{"formula": "beta-RbSiH3", "xc": "DFT (r2SCAN)", "elastic modulus c46 [GPa]": 0.8}
{"formula": "Li2EuGeS4", "sg": "I-42m", "xc": "r²SCAN and HSE06", "elastic modulus c11 [GPa]": 91.5, "elastic modulus c12 [GPa]": 27.0, "elastic modulus c13 [GPa]": 30.3, "elastic modulus c33 [GPa]": 57.9, "elastic modulus c44 [GPa]": 27.8, "elastic modulus c66 [GPa]": 29.4}
{"formula": "Sr2CaZn", "sg": "P4/mmm", "xc": "DFT (r2SCAN)", "elastic modulus c11 [GPa]": 39.4, "elastic modulus c12 [GPa]": 6.8, "elastic modulus c13 [GPa]": 11.8, "elastic modulus c33 [GPa]": 31.1, "elastic modulus c44 [GPa]": 13.4, "elastic modulus c66 [GPa]": 10.9}
{"formula": "CeOCl", "sg": "P4/nmm", "xc": "r²SCAN+U", "elastic modulus c11 [GPa]": 144, "elastic modulus c12 [GPa]": 52.5, "elastic modulus c13 [GPa]": 55.5, "elastic modulus c33 [GPa]": 93.2, "elastic modulus c44 [GPa]": 34.0, "elastic modulus c66 [GPa]": 60.4}
{"formula": "Sr6Bi2ON", "sg": "Fm-3m", "xc": "r²SCAN+rVV10", "elastic modulus c11 [GPa]": 84.5, "elastic modulus c12 [GPa]": 27.7, "elastic modulus c44 [GPa]": 35.5}
{"formula": "Ag2GaSe3", "sg": "Cc", "xc": "r²SCAN+rVV10", "elastic modulus c11 [GPa]": 72.6, "elastic modulus c12 [GPa]": 52.2, "elastic modulus c13 [GPa]": 49.2, "elastic modulus c22 [GPa]": 86.5, "elastic modulus c23 [GPa]": 47.5, "elastic modulus c33 [GPa]": 81.1}
{"formula": "NbVCu2Si4", "sg": "P4mm", "xc": "DFT (r2SCAN)", "elastic modulus c11 [GPa]": 308, "elastic modulus c12 [GPa]": 131, "elastic modulus c13 [GPa]": 100, "elastic modulus c33 [GPa]": 268, "elastic modulus c44 [GPa]": 127, "elastic modulus c66 [GPa]": 145}
{"formula": "Sn3PS4F3", "sg": "R3", "xc": "DFT (r2SCAN)", "elastic modulus c11 [GPa]": 12.2, "elastic modulus c12 [GPa]": 6.7, "elastic modulus c13 [GPa]": 6.3, "elastic modulus c33 [GPa]": 37.3, "elastic modulus c44 [GPa]": 8.6, "elastic modulus c14 [GPa]": -0.9}
{"formula": "La3CoRu", "sg": "P21/m", "xc": "DFT (r2SCAN)", "elastic modulus c11 [GPa]": 97.6, "elastic modulus c12 [GPa]": 40.2, "elastic modulus c13 [GPa]": 44.1, "elastic modulus c22 [GPa]": 71.3, "elastic modulus c23 [GPa]": 45.1, "elastic modulus c33 [GPa]": 48.4}
{"formula": "C6H4Br2S", "sg": "P21/c", "xc": "r²SCAN+rVV10", "elastic modulus c46 [GPa]": -1.8}
{"formula": "Ba2Te2S5", "sg": "P-1", "xc": "r²SCAN+rVV10", "elastic modulus c11 [GPa]": 36.8, "elastic modulus c12 [GPa]": 22.1, "elastic modulus c13 [GPa]": 18.1, "elastic modulus c22 [GPa]": 60.3, "elastic modulus c23 [GPa]": 25.7, "elastic modulus c33 [GPa]": 52.2}
{"formula": "Tl3I2Br", "sg": "Immm", "xc": "r²SCAN+rVV10", "elastic modulus c44 [GPa]": 1.4, "elastic modulus c55 [GPa]": 22.6, "elastic modulus c66 [GPa]": 2.1}
{"formula": "CaMnRuP2", "sg": "I-4m2", "xc": "DFT (r2SCAN)", "elastic modulus c11 [GPa]": 229, "elastic modulus c12 [GPa]": 67.8, "elastic modulus c13 [GPa]": 57.4, "elastic modulus c33 [GPa]": 144, "elastic modulus c44 [GPa]": 82.5, "elastic modulus c66 [GPa]": 87.1}
{"formula": "ScZr3Al8", "sg": "R3m", "xc": "DFT (r2SCAN)", "elastic modulus c11 [GPa]": 244, "elastic modulus c12 [GPa]": 48.5, "elastic modulus c13 [GPa]": 52.1, "elastic modulus c33 [GPa]": 240, "elastic modulus c44 [GPa]": 101, "elastic modulus c14 [GPa]": 5.1}
{"formula": "Pd2AgAl3", "sg": "P4/mmm", "xc": "DFT (r2SCAN)", "elastic modulus c11 [GPa]": 182, "elastic modulus c12 [GPa]": 132, "elastic modulus c13 [GPa]": 130, "elastic modulus c33 [GPa]": 165, "elastic modulus c44 [GPa]": 82.0, "elastic modulus c66 [GPa]": 85.5}
{"formula": "brannerite-type ZnV2O6", "xc": "DFT (r2SCAN)", "elastic modulus c46 [GPa]": -9.3}
{"formula": "Ti2Ir3Zn2", "sg": "C2/m", "xc": "DFT (r2SCAN)", "elastic modulus c46 [GPa]": 26.4}
{"formula": "Ba3GeN", "sg": "C2/m", "xc": "r²SCAN+rVV10", "elastic modulus c46 [GPa]": 2.4}
{"formula": "Y2BeO4", "sg": "Pnma", "xc": "DFT (r2SCAN)", "elastic modulus c44 [GPa]": 47.0, "elastic modulus c55 [GPa]": 95.4, "elastic modulus c66 [GPa]": 58.5}
{"formula": "SnIrSe", "sg": "P21/c", "xc": "DFT (r2SCAN)", "elastic modulus c46 [GPa]": -20.8}
{"formula": "MoRu2B4", "sg": "Immm", "xc": "DFT (r2SCAN)", "elastic modulus c11 [GPa]": 501, "elastic modulus c12 [GPa]": 222, "elastic modulus c13 [GPa]": 216, "elastic modulus c22 [GPa]": 548, "elastic modulus c23 [GPa]": 243, "elastic modulus c33 [GPa]": 544}
{"formula": "Sr2In2Bi2Sb", "sg": "C2/m", "xc": "r²SCAN+rVV10", "elastic modulus c11 [GPa]": 72.6, "elastic modulus c12 [GPa]": 9.0, "elastic modulus c13 [GPa]": 21.2, "elastic modulus c22 [GPa]": 58.1, "elastic modulus c23 [GPa]": 24.7, "elastic modulus c33 [GPa]": 58.2}
{"formula": "Ag5Au", "sg": "P-62m", "xc": "DFT (r2SCAN)", "elastic modulus c11 [GPa]": 156, "elastic modulus c12 [GPa]": 100, "elastic modulus c13 [GPa]": 77.6, "elastic modulus c33 [GPa]": 172, "elastic modulus c44 [GPa]": 24.8}
{"formula": "Ti8Al3", "sg": "C2/m", "xc": "DFT (r2SCAN)", "elastic modulus c46 [GPa]": -3.0}